First-principles data

We ran PBEsol on W4Ti (space group R-3m) and found that its unit cell volume (hexagonal axes) is 233.7 Å³ and its number of formula units Z is 3. We ran PET-OMat-S (machine-learned potential) on stannite Cu2ZnGeSe4 (space group I-42m) and found that its volume of the unit cell is 360.7 Å³ and its number of formula units Z is 2. When ScHfTaO$_6$ (space group P4$_2$nm, no. 102) is calculated with MACE-MPA-0 (machine-learned potential), the unit cell volume is 222.8 Å³ and the number of atoms in the cell is 18. When FeMn$_2$Ni (space group P2/m, no. 10) is calculated with PBEsol (remark: doubtful), the unit cell volume is 42.46 Å³ and the number of atoms in the cell is 4. When AgCd2InSe4 (space group Cm) is calculated with HSE06, the unit cell volume is 458.9 Å³ and the number of atoms in the cell is 16. When Mg2AgGe (space group F-43m) is calculated with PET-OMat-S (machine-learned potential), the unit cell volume is 311.8 Å³ and the number of formula units Z is 4. We ran PBEsol on InAuO (space group Cmme, no. 67) and found that its unit cell volume (12 atoms) is 236.4 Å³. We ran SevenNet-0 (machine-learned potential) on HfZrN$_2$ (space group P4/mmm, no. 123) and found that its unit cell volume is 47.99 Å³ and its number of atoms in the cell is 4. We ran PBE0 on Cu$_3$SbSe$_4$ (space group I-42m, no. 121) and found that its conventional cell volume is 366.2 Å³ and its number of atoms in the cell is 16. When Hf$_3$TiRh$_4$As$_4$ (space group P-43m, no. 215) is calculated with PBEsol, the conventional cell volume is 212.5 Å³ and the number of formula units Z is 1. When GaAlSb$_2$ (space group P-4m2, no. 115) is calculated with PBE, the unit cell volume is 121.0 Å³, the number of atoms in the cell is 4 and the volume per atom is 30.26 Å³. When TaCoAl (space group Imma, no. 74) is calculated with r2SCAN, the unit cell volume (12 atoms) is 164.1 Å³.